Calculated properties

According to RPBE, the W₂Nb₅Pd₂N₆ (0001) surface (space group No. 160) has an adsorption energy of H by RPBE of -0.27 eV.

At the r²SCAN+rVV10 level, Pt₄Ge₃Sb₂Te₃ (space group No. 2) shows a volume of 21.6 Å³/atom.

According to r²SCAN+rVV10, 75HfO₂·18.1Ta₂O₅·6.9Al₂O₃ glass (remark: a learned potential made the glass) has a Cahill-Pohl minimum thermal conductivity at 300 K of 0.90 W/(m K), a Cahill-Pohl minimum thermal conductivity at high temperature of 0.99 W/(m K), a longitudinal speed of sound of 4.66 km/s and a transverse speed of sound of 2.48 km/s.

At the r²SCAN level, Fe₃Y₂Ge₅ (space group No. 72) shows a net moment of 0.00 μB/atom.

According to r²SCAN, α-samarium sesquisulfide (at T = 300 K) has a frequency below which heat is carried (50%) of 49 cm-1 and a frequency below which heat is carried (90%) of 124 cm-1.

According to r²SCAN, ZnPtBa (space group No. 194) has a reflectance (450 nm) of 41 %, a reflectance (550 nm) of 48 %, a reflectance (633 nm) of 49 % and a reflectance (650 nm) of 50 %.

According to PBEsol, AlW₂Si₃ (space group No. 99) has a resistivity at 300 K of a square wire 8 nm wide of 35.5 μΩ cm.

At the r²SCAN level, Ga₄Ru₅Zr (space group No. 123) shows an energy of formation of -0.40 eV/atom.